First-principles data

When Ag1 Si3 Sr1 (I4mm, No. 107) ((110) in-plane biaxial strain of -1.2%) is calculated with PBEsol (remark: without LO-TO splitting), the top zone-centre optical mode is 363 1/cm.

We ran r²SCAN on C14 TiCr2 (P63/mmc, No. 194) ((10-10) in-plane biaxial strain of -2.25%) and found that its average DOS within approximately ±0.4 eV of the Fermi level is 0.659 states/eV per atom and its average in-plane stress (σxx + σyy)/2 (tensile > 0) is -8.333 GPa.

We ran r²SCAN on the (0001) surface of Zr2Al3C4 (P63/mmc) (ending in Al over C and, on the other side, ending in AlC over Al) and found that its γ_avg is 1.71 J m⁻² and its half the trace of the mean surface stress tensor (tensile positive) is 2.6 N/m.

We ran HSE06+D3 on chalcopyrite copper gallium ditelluride and found that its formation energy from the elements is -0.34 eV/atom. Experiment gives it a formation enthalpy of -168.2 kJ/mol.

When Al1 O3 Tl1 (Pnma, No. 62) (temperature: 300, bands: hse06, carriers: electrons, doping: 19) is calculated with perturbation theory (r2SCAN), the high-frequency dielectric constant used as input to AMSET is 5.3.

When Ti3Cr2Mn3C3 (P4/mmm) is calculated with PBEsol, the formation energy from the elements is -0.43 eV/atom.

We ran r²SCAN on ZrZn7 (P4/mmm) and found that its C_abs/V of a small sphere in water (400–700 nm) is 8.9 μm²/μm³ and its C_abs/V of a small sphere in water (700–1350 nm) is 4.4 μm²/μm³.

We ran r²SCAN on Cr4AlB6 MAB phase (remark: metallic, and in good metals electrons carry most of the heat) and found that its K/μ is 1.19, its longitudinal sound velocity is 9.56 km/s, its shear-wave speed cs is 6.02 km/s, its average speed of sound is 6.62 km/s, its TD is 967 K and its theoretical minimum κL is 2.9 W/mK.

We ran r²SCAN on BaPt4In (F-43m) and found that its Ba-5d N(EF) per eV per Ba atom is 0.087, its Pt-5d N(EF) per eV per Pt atom is 0.33, its In-5s N(EF) per eV per In atom is 0.031 and its In-5p N(EF) per eV per In atom is 0.10.

We ran r2SCAN + spin-orbit coupling on HfTa2Fe3 (P4/mmm) and found that its magnetocrystalline anisotropy K is 8.07 MJ/m³, its magnetocrystalline anisotropy energy is 1.5 meV per magnetic atom and its total spin magnetisation (μ₀M_spin) is 0.17 T.

We ran r2SCAN+U on Na3CrF6 (P21/c) and found that its effective electron mass in the b direction is 13 m_0, its effective mass mn* for electrons 10° away from the c axis is 17 m_0 and its conduction-band effective mass 10° off the bc-plane normal is 22 m_0.

We ran r2SCAN+rVV10 with HSE06 band edges on the point defect O_Bi in Bi1 P1 Sr2 Zn1 (P21/m, No. 11) (at the defect's most favorable μ limit) and found that its defect formation energy ΔHD,q (q = +1, EF = EV) is 2.87 eV, its defect formation energy ΔHD,q (q = -1, EF = EV) is 3.37 eV, its defect formation energy ΔHD,q (q = -2, EF = EV) is 3.91 eV and its defect formation energy ΔHD,q (q = -3, EF = EV) is 4.85 eV.

We ran r²SCAN on Ge1 Mo1 Si1 (P4/nmm, No. 129) and found that its volume per atom is 15.0 Å³/atom.

We ran r²SCAN on Ba2RhPd3Sb4 (P-4m2) and found that its barium 5p occupation number per atom is 6.0, its centre of gravity of the occupied Ba 5p states with respect to the Fermi energy is -13.54 eV, its rhodium 4d occupation number per atom is 8.6, its centre of gravity of the occupied Rh 4d states with respect to the Fermi energy is -2.13 eV, its palladium 4d occupation number per atom is 9.4 and its centre of gravity of the occupied Pd 4d states with respect to the Fermi energy is -3.24 eV.

When Mo1 Np1 O6 Sr2 (P21/c, No. 14) is calculated with r2SCAN+U, the electron effective mass m* is 12.00 m_0.

We ran r2SCAN + spin-orbit coupling on B1 Mn5 Pd15 (P4/mmm, No. 123) and found that its magnetocrystalline anisotropy K is -0.17 MJ/m³, its magnetocrystalline anisotropy energy is -0.067 meV per magnetic atom and its total spin magnetisation (μ₀M_spin) is 0.90 T.

When Br1 In1 Pb2 Te2 (P21/m, No. 11) is calculated with HSE06, the computed smallest direct band-gap energy Eg,dir is 1.29 eV.

We ran PET-MAD-S 1.6 (machine-learned potential) on SrCuGe (P63/mmc) (-0.8% biaxial strain in the (11-20) plane) (remark: without LO-TO splitting) and found that its top zone-centre optical mode is 211 1/cm.

We ran r2SCAN shifted to the HSE06 gap on LaPtO3 (C2/m) and found that its computed optical absorption onset relative to Eg is 0.70 eV, its absorption threshold for vertical transitions at α = 10 μm⁻¹ is 3.74 eV, its linear absorption coefficient (direct transitions, 589 nm) is 0.00 per μm and its ideal solar cell efficiency for a 0.5 μm thick absorber with direct absorption only is 2.8 %.

We ran r2SCAN + spin-orbit coupling on Ba2 Li1 Si3 (Fddd, No. 70) and found that its VB spin splitting is 0.00 meV, its valence-band linear Rashba/Dresselhaus spin-splitting coefficient is 0.00 eV Å, its conduction-electron spin splitting is 0.00 meV and its spin-splitting strength α in the conduction band is 0.00 eV Å.

When Cu1 P3 Si2 (Imm2, No. 44) (600 K) is calculated with r²SCAN, the median phonon mean free path for heat conduction is 130 nm, the median group velocity of heat-carrying phonons is 3.8 km/s and the median τ of heat-carrying phonons is 30 ps.

When electrons in K2C2O4·H2O (C2/c) is calculated with HSE06 + spin-orbit coupling (remark: The electrons are so heavy that they may hop rather than move in bands, which the calculation assumes), the Seebeck coefficient α for a doping density of 1e+18/cm³ at 300 K is -741 uV/K, the Seebeck coefficient α for a doping density of 1e+19/cm³ at 300 K is -543 uV/K, the Seebeck coefficient α for a doping density of 1e+20/cm³ at 300 K is -344 uV/K and the Seebeck coefficient α for a doping density of 1e+21/cm³ at 300 K is -143 uV/K.

When C30H30N4O8 (P-1, No. 2) is calculated with r2SCAN + spin-orbit coupling, the VB spin splitting is 0.00 meV, the valence-band linear Rashba/Dresselhaus spin-splitting coefficient is 0.00 eV Å, the conduction-electron spin splitting is 0.00 meV and the spin-splitting strength α in the conduction band is 0.00 eV Å.

When F12 Ge1 S2 (Pnnm, No. 58) is calculated with r2SCAN+rVV10, the germanium 4s occupation number per atom is 0.5, the band center ε_4s − E_VBM of occupied Ge states is -6.48 eV, the germanium 4p occupation number per atom is 0.7, the band center ε_4p − E_VBM of occupied Ge states is -3.65 eV, the sulfur 3p occupation number per atom is 1.8 and the band center ε_3p − E_VBM of occupied S states is -6.28 eV.